Calculated properties

r2SCAN predicts that LiAgGa2S4 in I-42m has a static εr of 8.2.